Calculated properties

## hexagonal HfCo6Ge6 (#191)
GGA-PBE results
unit cell volume: 172.4 Å³
number of formula units Z: 1

## rhombohedral MoW2N3 (#155)
AM05 results
unit cell volume (hexagonal axes, Z = 3): 179.9 Å³
volume per atom: 9.997 Å³

## tetragonal Li2CdSnS4 (#121)
r2SCAN meta-GGA results
volume of the conventional unit cell (Z = 2): 362.5 Å³

## orthorhombic Ga4P3Sb (#38)
GGA-PBE results
cell volume: 368.2 Å³
number of formula units Z: 2

## PbTa2O6 (C2/m)
GGA-PBEsol results
unit-cell volume (Z = 2): 265.5 Å³
volume per atom: 14.75 Å³

## monoclinic VNbO5 (#10)
GGA-PBEsol results
volume of the unit cell (14 atoms): 218.0 Å³
volume per atom: 15.57 Å³

## tetragonal BaIr4B4 (#86)
r2SCAN meta-GGA results
cell volume (Z = 2): 241.9 Å³

## Y2RhAuGa4 (Amm2)
r2SCAN meta-GGA results
volume of the unit cell (16 atoms): 296.5 Å³

## Mn3Fe2Si3 (P63/mcm)
r2SCAN meta-GGA results
unit cell volume: 194.7 Å³
number of atoms in the cell: 16

## PtAl2 (P4/mmm)
GGA-PBE results
unit cell volume: 53.47 Å³
number of atoms in the cell: 3

## monoclinic Mg2NbPd8 (#12)
r2SCAN meta-GGA results
cell volume: 337.7 Å³
number of atoms in the cell: 22

## rhombohedral Au3Sn4 (#166)
SevenNet-l3i5 (machine-learned potential) results
unit-cell volume (hexagonal axes, Z = 3): 525.8 Å³

## orthorhombic RbK3Na2Li2Te4 (#42)
HSE06 hybrid DFT results
volume of the conventional unit cell (48 atoms): 1607 Å³

## La2CAs (I-42d)
r2SCAN meta-GGA results
volume of the unit cell: 745.6 Å³
number of atoms in the cell: 32

## hexagonal YNiAl (#189)
r2SCAN+D4 results
unit cell volume (Z = 3): 161.1 Å³
volume per atom: 17.90 Å³

## orthorhombic EuGa2Se4 (#70)
revPBE+D3 results
volume of the unit cell: 5643 Å³
number of formula units Z: 32

## hexagonal Zr4SnAsN2 (#187)
r2SCAN meta-GGA results
volume of the unit cell (8 atoms): 133.1 Å³

## URhSb (F-43m)
BEEF-vdW results
conventional cell volume (Z = 4): 287.3 Å³

## tetragonal Y2TiAu3Al4 (#115)
r2SCAN meta-GGA results
volume of the unit cell: 196.2 Å³
number of atoms in the cell: 10
volume per atom: 19.62 Å³

## orthorhombic Cu3FeSe4 (#31)
r2SCAN meta-GGA results
volume of the unit cell: 330.2 Å³
number of formula units Z: 2

## tetragonal Zr5ScSn2 (#139)
PET-MAD-S 1.6 (machine-learned potential) results
unit cell volume: 353.3 Å³
number of atoms in the cell: 16
volume per atom: 22.08 Å³

## Ti3Ga5 (Pmmm)
BLYP results
unit cell volume (Z = 1): 134.3 Å³

## monoclinic CsLiFe2S4 (#8)
r2SCAN meta-GGA results
cell volume: 455.0 Å³
number of formula units Z: 2
volume per atom: 28.44 Å³

## tetragonal Al5P4Bi (#82)
revPBE+D3 results
conventional cell volume (Z = 2): 447.9 Å³
volume per atom: 22.40 Å³